Computed values

At the r²SCAN level, Sc4RuPd (P4/mmm) shows a heat of formation of -0.51 eV per atom. At the HSE level, La2YNpO8 (P2/m) shows a calculated electronic band gap of 1.91 eV. According to r²SCAN, Mg8NiZn2 (C2/m) has a calculated electronic band gap of 0.00 eV. At the r²SCAN level, NdCuSn (P63mc) shows a DOS(EF) (with SOC) of 0.15 per eV per atom. According to r²SCAN, BaSr3 (P2/m) has an atomization energy per atom of 1.86 eV per atom and a mass density of 2.81 g/cm^3. According to r2SCAN+U+rVV10, K2Cu2MnCl6 (C2/m) has a critical temperature for antiferromagnetic order of 3.9 K, a magnetic transition temperature from mean-field theory (MFT) of 9.8 K and a Weiss temperature θW of -15 K. At the r2SCAN+rVV10 level, TlCu3O2 (P2) shows a heat of formation of -0.50 eV per atom. At the r²SCAN level, C13H11ClO3S (P-1) shows a r2SCAN gap without SOC of 3.75 eV. At the r2SCAN with spin–orbit coupling level, hole-type charge carriers in AlV3O9 (C2/c) (remark: The holes are so heavy that they may hop rather than move in bands, which the calculation assumes) shows a thermopower at 900 K for a doping level of 1e+18 cm⁻³ of 816 μV K⁻¹, a thermopower at 900 K for a doping level of 1e+19 cm⁻³ of 618 μV K⁻¹, a thermopower at 900 K for a doping level of 1e+20 cm⁻³ of 420 μV K⁻¹ and a thermopower at 900 K for a doping level of 1e+21 cm⁻³ of 220 μV K⁻¹. At the r²SCAN level, Y3Ni2Zn9 (Immm) shows a calculated electronic band gap of 0.00 eV. At the HSE06 with spin–orbit coupling level, CB electrons in SrMgF4 (Cmc21) shows a thermopower at 900 K for a doping level of 1e+18 cm⁻³ of -562 μV K⁻¹, a thermopower at 900 K for a doping level of 1e+19 cm⁻³ of -364 μV K⁻¹ and a thermopower at 900 K for a doping level of 1e+20 cm⁻³ of -178 μV K⁻¹. At the HISS level, Sr substituting for La in MgLaRhGe2 (I-4m2) (1 in 5) shows a mean density of states in a window of roughly ±0.4 eV centred on EF of 0.353 states/eV per atom.